Simulation summary

A vanadium-on-Ca antisite in Ca2V2O7 (calcium pyrovanadate) (C2/m) was studied in r2SCAN with HSE06 band edges, where its no. of unpaired e⁻ (charge +3) equals 0.00, its no. of unpaired e⁻ (charge +2) equals 1, its no. of unpaired e⁻ (charge +1) equals 2 and its no. of unpaired e⁻ (charge 0) equals 3. Mg2TiRh4Ge (P4/mmm) was studied in r²SCAN, where its unscreened plasma energy of the conduction electrons equals 3.73 eV, its smallest principal value of unscreened ħω_p equals 3.38 eV, its lowest plasmon energy ħω_pl equals 17.59 eV, its solar absorptance of an opaque sample equals 47 %, its luminous transmittance T_lum for a 10 nm thin film equals 21 % and its spectral width of the hyperbolic regime equals 0.00 eV. Within HSE06, Li on Ca's site in CaF2 (Pnma) is found to have an ε(1+/0) − E_v of 0.44 eV, a donor ionization energy (1+/0) of 9.58 eV, an acceptor ionization energy (0/1-) of 1.16 eV and an E_c − ε(0/1-) of 8.86 eV. KIrP (P4/nmm) was studied in r2SCAN+rVV10, where its N_5d(E_F) of Ir in states/(eV·Ir atom) equals 0.32 and its N_3p(E_F) of P in states/(eV·P atom) equals 0.37. Within r2SCAN+rVV10 with HSE06 band edges, cubic SrTiO3(110) on top of tetragonal Bi2O2Se(103) is found to have an E_v(SrTiO3) - E_v(Bi2O2Se) of -1.68 eV. Within r2SCAN+rVV10 shifted to the HSE06 gap, BaMg5Bi4 (P-3m1) is found to have a calculated absorption threshold measured from the band-gap energy of 0.29 eV, a direct-transition absorption onset at α = 10 × 10⁴ cm⁻¹ of 1.71 eV, a 589 nm absorption coefficient due to k-conserving transitions of 18 per μm and an ideal solar cell efficiency for a 0.5 μm thick absorber with direct absorption only of 15.2 %. Within r²SCAN, Nd3NiAlS7 (P6_3) (at 600 K) is found to have a phononic part of the thermal conductivity of 0.99 W/m-K, a lattice contribution to thermal conductivity in the isotopically pure limit of 0.99 W/m-K, a lattice thermal conductivity at a grain size of 100 nm of 0.84 W/m-K, a phonon thermal diffusivity D_ph of 0.53 mm²/s, a C_V per unit volume of 1.85 MJ/(m³ K) and an anharmonic phonon linewidth as a percentage of phonon frequency (weighted by heat capacity) of 4.9. VB2O4 (C2/c) was studied in r2SCAN+U, where its critical temperature for antiferromagnetic order equals 157 K, its magnetic transition temperature from mean-field theory (MFT) equals 1180 K, its paramagnetic Curie temperature θ_p equals -1200 K, its energy width of the spin-wave spectrum equals 202 meV, its largest spin-wave velocity equals 68 km s⁻¹ and its spin-wave velocity along the slowest direction equals 10 km s⁻¹.